First-principles data

1. orthorhombic Sc3BiTe2 (space group Immm, no. 71), neutral Te vacancy, Te-rich chemical potentials: r2SCAN+rVV10 energy of formation 3.4 eV
2. monoclinic ZrSmF7 (space group P2_1, no. 4): DFT-r2SCAN splitting of the top two valence bands 0.00 eV
3. tetragonal Mo4Ta3Ti (space group P4/mmm, no. 123): DFT-r2SCAN magnitude of CQ(Mo) 0.665 MHz, Mo NQR frequency ν_NQR (highest line) 0.180 MHz
4. tetragonal Bi5Gd9O5 (space group P4/n, no. 85): DFT-r2SCAN single-crystal elastic constant C11 156 GPa, single-crystal elastic constant C12 45.4 GPa, single-crystal elastic constant C13 28.3 GPa, single-crystal elastic constant C33 157 GPa, single-crystal elastic constant C44 25.3 GPa, single-crystal elastic constant C66 37.9 GPa
5. C8H2Ag5N5O9 (space group P-1): r2SCAN+rVV10 single-crystal elastic constant C45 -0.3 GPa, single-crystal elastic constant C46 0.3 GPa, single-crystal elastic constant C56 0.0 GPa
6. monoclinic ordered Sr0.75Ca0.25Se2 (space group P2, no. 3): SCAN (remark: doubtful: it includes the strain energy of another functional's geometry) ΔEf -1.5 eV/atom
7. Nd2HfS5 (space group Pnma): r2SCAN shifted to the HSE06 gap (remark: 4f levels left out) calculated absorption onset relative to the band gap 0.70 eV, direct-transition absorption onset at α = 10 × 10⁴ cm⁻¹ 3.21 eV, α_direct at λ = 589 nm 0.13 per μm, ideal solar cell efficiency for a 0.5 μm thick absorber with direct absorption only 11.0 %
8. trigonal ordered Ga0.5Al0.5N (space group P-3m1, no. 164): RPA@r2SCAN ΔEf -0.9 eV/atom